First-principles data

1. W5Cu (P4/mmm): r2SCAN+rVV10 unit cell volume 90.63 Å³, number of formula units Z 1, volume per atom 15.11 Å³
2. CaAg2(SeO3)2 (C2/m): DFT (r2SCAN) cell volume (22 atoms) 316.4 Å³
3. GaIn5As3Sb3 (#156): DFT (PBEsol) unit cell volume (Z = 1) 365.5 Å³
4. FeCu (P4/mmm): DFT (PBEsol) unit cell volume 67.57 Å³, number of formula units Z 3
5. Ti2RuCoSi2 (Pmn21): DFT (PBEsol) unit-cell volume 161.6 Å³, number of atoms in the cell 12
6. CoNiCu (P4/nmm): DFT (r2SCAN) unit cell volume (6 atoms) 65.32 Å³
7. Zn2CuPd6 (#69): PET-OMAD-S (machine-learned potential) unit cell volume (36 atoms) 497.0 Å³
8. WZrSi (#189): PET-OMat-S (machine-learned potential) unit cell volume 152.2 Å³, number of atoms in the cell 9